Calculated properties

## TiMoSi4C6 in Pmm2
LDA results
density of states within about 0.4 eV of the Fermi level: 0.234 states/eV per atom

## IrSiGe in Pmn21
HSE12 results
remark: without LO-TO splitting
top optical phonon: 460 cm⁻¹

## P-3m1 BaMg2Bi2(0001) on F-43m InP(111)A, fit 2
r2SCAN+rVV10 results
work of separation: 1.04 J/m²
shortest distance across: 2.63 Å
interface dipole: -0.479 eV

## BaGeWO6 in P-31c
r²SCAN results
remark: has imaginary modes; without LO-TO splitting
top optical phonon: 807 cm⁻¹

## FeRu6Al5 in Cmmm
r²SCAN results
mean Bader basin volume (Fe): 10.0 Å³
mean Bader basin volume (Ru): 20.6 Å³
mean Bader basin volume (Al): 4.9 Å³

## monoclinic Ga2O3, Si–Hf defect pair (SiGa–HfGa)
HSE results
binding energy (positive if they attract) (Hf_Ga(+1) + Si_Ga(+1) → Hf_Ga–Si_Ga(+2)): -0.23 eV

## BaNiRhZn in R3m
r²SCAN results
volume: 22.1 Å³ per atom

## FeCoAlGe in F-43m
r²SCAN results
net moment: 0.00 μB per atom

## BaZrGe2O7 in C2, at 600 K
r²SCAN results
lattice thermal conductivity within one 100 nm grain (a): 2.0 W/(m K)
lattice thermal conductivity within one 100 nm grain (b): 1.4 W/(m K)
lattice thermal conductivity within one 100 nm grain (c): 2.1 W/(m K)

## KAuO2 in Pmmm
r2SCAN+SOC results
undoped carriers of each sign (900 K): 2e+16 per cm³

## Rb2AgRhBr6 in P-3m1
r2SCAN+rVV10 shifted to the HSE06 gap results
refractive index at long wavelengths: 2.01
electronic permittivity: 4.05
refractive index at 589 nm: 2.15
birefringence at long wavelengths: 0.007
birefringence at 589 nm: 0.032
onset of direct absorption at 1 per μm: 2.38 eV

## Ga2AmCl8 in P2/c
r2SCAN+rVV10 results
other spins edge below the valence band top: 3.88 eV
other spins edge above the conduction band bottom: 0.16 eV

## Cu2HgO2 in P43212
r²SCAN results
bulk modulus: 63 GPa

## AlPOSe3 in P1
mBEEF results
energy of formation: -1.00 eV per atom

## Sc5ZrCo4 in P4/mmm
r²SCAN results
mean Bader basin volume (Sc): 11.5 Å³
mean Bader basin volume (Zr): 29.5 Å³
mean Bader basin volume (Co): 21.3 Å³

## UCr2Si2 in I4/mmm
r²SCAN results
permittivity at 633 nm (ε1): 7.5
permittivity at 633 nm (ε2): 23

## Pb4H6Cl10Si4 in P-1, at 1.5 GPa
HSE06+D3(BJ) results
calculated smallest direct gap: 2.667 eV

## Sc2SbTe in P63/mmc
the bands' velocities (r2SCAN, with PBEsol's spin-orbit correction) results
plasma energy in r2SCAN: 3.18 eV

## Ba24Sr5 in Cm
r²SCAN results
net moment: 0.20 μB per atom

## Sr16V8O31 in P1
r2SCAN+U results
shear modulus: 71.6 GPa
Young's modulus: 180 GPa
Poisson ratio: 0.26
density: 5.12 g/cm³
hydrostatic bulk modulus: 124 GPa
universal anisotropy index: 0.05

## Nb2V3Mo2 in R-3m
r²SCAN results
mean Bader charge (Nb): 0.22 e
mean Bader charge (V): 0.42 e
mean Bader charge (Mo): -0.84 e

## HfCo2Si2 in I4/mmm
r²SCAN results
shear modulus: 123 GPa
Young's modulus: 308 GPa
Poisson ratio: 0.25
density: 8.96 g/cm³
hydrostatic bulk modulus: 207 GPa
universal anisotropy index: 0.07

## tetragonal SrHCl (001)/tetragonal Rb2HgO2 (001), lattice match 2
r2SCAN+rVV10 results
work of separation: 0.159 J/m²
shortest distance across: 3.35 Å
interface dipole: 0.108 eV

## YIrPtSi2 in P4/nmm, neutral Pt-on-Ir antisite (PtIr), 40-atom cell
r²SCAN results
density of states within about 0.4 eV of the Fermi level: 0.306 states/eV per atom